{"compound": "Sr4SiAt4", "space_group": "C2/m, no. 12", "method": "r²SCAN+rVV10", "shortest Sr–Si bond length [angstrom]": 3.03, "shortest Sr–At bond length [angstrom]": 3.43}
{"compound": "La6PtBi2", "space_group": "P-62m", "method": "r²SCAN+rVV10", "density [g/cm3]": 8.27}
{"compound": "Al2SiO5", "space_group": "Pnnm", "measured": "density = 3.2 g/cm³ (andalusite)", "method": "r²SCAN", "density [g/cm3]": 3.15, "formation energy ΔEcp relative to the most competing phases [meV/atom]": -5, "cohesive energy [eV/atom]": 6.46}
{"compound": "orthorhombic Ca3SiO(100) grown on tetragonal SnO2(110)", "method": "r²SCAN+rVV10", "work of separation [J/m2]": 2.03, "shortest interatomic distance across the interface [angstrom]": 2.25, "interface dipole (ID) [eV]": -3.54}
{"compound": "Cu6AlSi", "space_group": "P-6m2, no. 187", "method": "r²SCAN", "bulk modulus B0 [GPa]": 157}
{"compound": "ZnGa2Te2S2", "space_group": "C2", "method": "r²SCAN+rVV10", "elastic tensor component C11 [GPa]": 110, "elastic tensor component C12 [GPa]": 35.6, "elastic tensor component C13 [GPa]": 13.4, "elastic tensor component C22 [GPa]": 61.2, "elastic tensor component C23 [GPa]": 32.8, "elastic tensor component C33 [GPa]": 74.6}
{"compound": "beta-lithium ditellurite", "method": "r²SCAN", "E_hull [meV/atom]": 0.0, "cohesive energy [eV/atom]": 3.97, "density [g/cm3]": 4.47, "formation enthalpy with spin-orbit coupling [eV/atom]": -1.527}
{"compound": "AgNbTe2", "space_group": "Cm", "method": "r²SCAN+rVV10", "CIELAB lightness L*": 69, "color coordinate a*": 0.00, "CIELAB b* (+ yellow, − blue)": -2, "chroma (C*ab)": 2}
{"compound": "diamond cubic Si", "space_group": "Fd-3m", "system": "interstitial As, in the growth that favours it most", "method": "r²SCAN with HSE06 band edges", "E_form (EF at midgap) [eV]": 4.06}
{"compound": "Ba3Ti2O7", "space_group": "Imm2, no. 44", "system": "-3% (010) biaxial strain, out-of-plane dimension fixed", "method": "HSE06", "calculated energy gap [eV]": 3.47}
{"compound": "HfI3", "space_group": "P63/mcm", "method": "PBEsol with spin–orbit coupling", "a-axis plasma energy [eV]": 1.1, "ħω_p,c [eV]": 3.6}
{"compound": "niobyl phosphate", "space_group": "Pna21, no. 33", "system": "T = 300 K", "method": "r²SCAN", "κph [W m-1 K-1]": 1.8, "phonon thermal conductivity of the isotopically pure crystal [W m-1 K-1]": 1.8, "lattice thermal conductivity κL for 100 nm grains [W m-1 K-1]": 1.8, "lattice thermal diffusivity [mm²/s]": 0.96, "isochoric volumetric heat capacity [MJ/(m³ K)]": 1.91}
{"compound": "AgTeO2(NO3)", "space_group": "Pbcn, no. 60", "method": "r²SCAN", "Pugh ratio (K/G)": 3.43, "longitudinal speed of sound [km/s]": 3.69, "shear wave velocity [km/s]": 1.69, "Debye sound velocity vD [km/s]": 1.91, "Debye temperature θD [K]": 241, "κL,min [W m-1 K-1]": 0.71}
{"compound": "ordered GeTe0.5S0.5", "space_group": "P21/m, no. 11", "system": "(1 1 0)-oriented surface", "method": "r²SCAN+rVV10", "surface energy [J/m2]": 0.44}
{"compound": "HfTe", "space_group": "P4/nmm", "system": "sheet, 1 layer", "method": "MS0", "E_vac − EF [eV]": 3.40}
{"compound": "LaYMg2Ni8", "space_group": "R3m, no. 160", "method": "r²SCAN", "remark": "metallic, and in good metals electrons carry most of the heat", "Pugh ratio (K/G)": 2.28, "longitudinal speed of sound [km/s]": 5.26, "shear wave velocity [km/s]": 2.77, "Debye sound velocity vD [km/s]": 3.09, "Debye temperature θD [K]": 379, "κL,min [W m-1 K-1]": 1.0}